Calculated properties

platinum gallium silicide (Pt3GaSi2) (P21/m) | r2SCAN meta-GGA | C46 -9.1 GPa
Sr2Cu (I4/mcm), (101) surface, 10.3 Å film | N12 | density of electronic states g(E) within roughly 0.2 eV on either side of the Fermi level 0.840 states/eV per atom
magnesium zinc selenide (Mg3ZnSe4) (P-43m) | M11 | theoretical direct band gap 7.601 eV
terbium monobismuthide (Fm-3m) | r2SCAN+rVV10 | ε′(633 nm) 9.2 | imaginary part of the relative permittivity at 633 nm 13
Mg3HfPt12 intermetallic (P4/mmm) | r2SCAN meta-GGA | λ_dip (reflectance) 650 nm | reflectance at the dip 54 %
GdRu2SiC (Cmcm), dilute Ni solute | r2SCAN meta-GGA (remark: it replaces Ru) | solution energy referenced to the solute chemical potential at saturation 0.02 eV | ΔV -3.6 Å³ per solute atom
praseodymium(III) hydride (Pmmn) | r2SCAN meta-GGA | bulk modulus B 76 GPa
amorphous Si13Ga5Se59Te23 | HSE06 hybrid DFT (remark: a learned potential made the glass) | theoretical band gap excluding tail states 1.834 eV
tetragonal LaOF (P4/nmm) | r2SCAN meta-GGA | κ_L along a at 300 K (BTE, r2SCAN) 8.40 W/mK | component of the lattice thermal conductivity tensor along b at 300 K (DFT-r2SCAN, BTE) 8.40 W/mK | phonon thermal conductivity along the c axis at 300 K from r2SCAN Boltzmann transport calculations 4.78 W/mK | Λ_50 at 300 K (phonon BTE, r2SCAN) 16.3 nm | κ_L (avg., isotopically pure, 300 K, r2SCAN-BTE) 7.20 W/mK | Γ_4ph/Γ_total of heat-carrying phonons at 300 K (r2SCAN, BTE) 6.5 %
RbCdSbBr3Cl3 (P1) | DFT-LDA (remark: doubtful: it includes the strain energy of another functional's geometry) | formation energy per atom -1.28 eV/atom
potassium lithium indium bromide (KLiIn2Br8) (I-4m2) | r2SCAN+rVV10 | minimum In–Br interatomic distance 2.51 Å | minimum Li–Br interatomic distance 3.08 Å | minimum K–Br interatomic distance 3.18 Å
tetragonal caesium superoxide, ε_biax = +2.4% in the (001) plane | PET-OMat-S (machine-learned potential) | frequency of the lowest Γ-point optical mode (negative values denote imaginary frequencies) 76.51 cm⁻¹
cubic FeSi(100) on hexagonal MgTe(10-10) | r2SCAN+rVV10 | work of separation (WoS) 1.10 J m-2 | closest atomic contact across the interface 2.56 Å | interface dipole potential step ΔV -0.496 eV
lanthanum nickel oxide (La15Ni8O32) (Cm) | r2SCAN+U | La 5d PDOS at E_F (states/eV/La atom) 0.004 | La 4f PDOS at E_F (states/eV/La atom) 0.004 | Ni 3d PDOS at E_F (states/eV/Ni atom) 0.17 | O 2p PDOS at E_F (states/eV/O atom) 0.087
TiNi4Cu intermetallic (F-43m) | r2SCAN meta-GGA | lightness (L*) 82 | a* value 3 | CIELAB yellow-blue coordinate b* -1 | CIELAB chroma 3
gallium chromium sulfide (Ga2CrS4) (P-1), T = 600 K | r2SCAN+rVV10 | median group velocity of heat-carrying phonons along the direction of highest thermal conductivity 2.1 km s⁻¹ | median lifetime of heat-carrying phonons along the direction of highest thermal conductivity 5.9 ps
barium monoselenide (R3m) | r2SCAN+rVV10 | energy above the convex hull 80 meV/atom | cohesive energy E_c 4.78 eV/atom | mass density 4.99 g/cm³ [observed: BaSe (Fm-3m): cohesive energy 800 kJ/mol, or 4.15 eV per atom (heats of formation); BaSe (cubic, Fm-3m): density 5.02 g/cm³ (298 K)]
AgGaO(SeO4) (C2/c) | r2SCAN meta-GGA | C44 17.3 GPa | C55 50.3 GPa | C66 17.5 GPa | C15 3.5 GPa | C25 -5.9 GPa | C35 -28.1 GPa
Cu5Au2Zn4 intermetallic (C2/m) | r2SCAN meta-GGA | ε′(633 nm) -16 | imaginary part of the relative permittivity at 633 nm 4.8
CaPd4Sn6 intermetallic (I-42m) | r2SCAN meta-GGA | worst-axis ρ_0λ 27.9 ×10⁻¹⁶ Ω m²
dilithium peroxide (C2/m), N substituting for O | HSE06 hybrid DFT | (+/0) defect level above the top of the valence band 1.29 eV | (+/0) defect level below the bottom of the conduction band 3.61 eV | (0/−) defect level above the top of the valence band 3.82 eV | (0/−) defect level below the bottom of the conduction band 1.09 eV
orthorhombic PtSi(100) contact on zinc-blende ZnTe(110) | r2SCAN+rVV10 with HSE06 band edges (remark: this method failed a lab check: a barrier's change between two metals on one substrate) | n-type Schottky barrier height 1.34 eV | p-type Schottky barrier height 0.70 eV
MgFeIr6 (P4/mmm) | r2SCAN meta-GGA | modulus of rigidity 131 GPa | Young's modulus E 339 GPa | Poisson's ratio 0.30 | mass density 18.1 g/cm³ | B 279 GPa | elastic anisotropy (universal index) 0.74
Y2Ru2Sn2C (C2/m), 99Ru Mössbauer spectrum | r2SCAN meta-GGA | Ru isomer shift δ (vs. Ru metal) -0.25 mm/s | e²qQ for Ru 0.25 mm/s | V_zz at the Ru nucleus 3.20 ×10²¹ V/m² | EFG asymmetry parameter η at the Ru site 0.56
ErPtSn intermetallic (P-62m) | r2SCAN meta-GGA | small-sphere absorption in water over the 400–700 nm range 13 μm²/μm³ | small-sphere absorption in water over the 700–1350 nm range 3.0 μm²/μm³
Nb(110) deposited on polar orthorhombic hafnia-structured ZrO2(210) | r2SCAN+rVV10 (remark: this method failed a lab check: a work of adhesion's change between two substrates) | interfacial cleavage energy 1.73 J m-2 | interfacial work of adhesion (bounded above by 2γ of the metal) 1.73 J m-2 | wetting angle θ 107 °
chalcopyrite silver indium disulfide, holes | HSE06 + SOC | thermopower at 900 K for a doping level of 1e+18 cm⁻³ 727 μV/K | thermopower at 900 K for a doping level of 1e+19 cm⁻³ 529 μV/K | thermopower at 900 K for a doping level of 1e+20 cm⁻³ 336 μV/K | thermopower at 900 K for a doping level of 1e+21 cm⁻³ 164 μV/K
cesium lithium zinc hydride (CsLiZn2H6) (C2/c) | r2SCAN meta-GGA | hole effective mass at 2° from the normal to the ab plane 1.0 mₑ | effective mass of holes in the b direction 1.2 mₑ | valence-band hole effective mass at an angle of 2° to a 5.9 mₑ
NaTlPu2Cl8 (P2/m) | r2SCAN+rVV10 | energy above the convex hull 92 meV/atom | cohesive energy E_c 3.94 eV/atom | mass density 4.57 g/cm³ | formation energy per atom including spin-orbit coupling -2.124 eV/atom
SrLa2Sb5Se4S8 (P1) | r2SCAN meta-GGA | bulk modulus B 30 GPa
C10H10Cl4MnN2 (C2/c) | r2SCAN+rVV10 | number of 2p electrons per nitrogen atom in filled states 2.9 | VBM-referenced center of mass of the occupied N 2p partial DOS -7.79 eV | number of 1s electrons per hydrogen atom in filled states 0.6 | VBM-referenced center of mass of the occupied H 1s partial DOS -7.51 eV | number of 3d electrons per manganese atom in filled states 5.2 | VBM-referenced center of mass of the occupied Mn 3d partial DOS -1.90 eV
NaCu2F8 (C2/m) | HSE06 hybrid DFT | theoretical band gap in one spin channel 2.92 eV